DFT results

Sr2HfZrO6 in Fm-3m, electrons | r2SCAN+SOC | Seebeck coefficient at 300 K (doping 1e+18 per cm³) -495 μV/K | Seebeck coefficient at 300 K (doping 1e+19 per cm³) -301 μV/K | Seebeck coefficient at 300 K (doping 1e+20 per cm³) -134 μV/K | Seebeck coefficient at 300 K (doping 1e+21 per cm³) -46 μV/K
Zr₂Ni₂Sn intermetallic in P4₂/mnm | DFT-r2SCAN | absorption of a small sphere in water (400 to 700 nm) 12 μm²/μm³ | absorption of a small sphere in water (700 to 1350 nm) 4.0 μm²/μm³
barium titanium nitride Ba₄TiN₄ in P-1 | r2SCANh | calculated band gap 1.65 eV
TeBiCl in P3m1 | HSE06+D3 | elastic constant C33 16.43 GPa | elastic constant C44 5.78 GPa | Poisson's ratio (Hill average) 0.249
CuZn₅ intermetallic in Pmma | DFT-r2SCAN | interband ε2 (3 eV) 20 | interband ε2 (5 eV) 3.5
Ti2In0.25Al0.75N in P63/mmc, random alloy | DFT-r2SCAN | formation energy -1.26 eV/atom
KFe(HPO3)2 in P63mc | r2SCAN+U | mean phonon frequency (K) 107 cm-1 | mean phonon frequency (Fe) 248 cm-1 | mean phonon frequency (H) 1486 cm-1 | mean phonon frequency (P) 586 cm-1 | mean phonon frequency (O) 475 cm-1
niobium gallium carbide (10-10) (P6₃/mmc)/strontium telluride (100) (Fm-3m) stack | r2SCAN+rVV10 | shortest distance across 2.82 Å | interface dipole 0.91 eV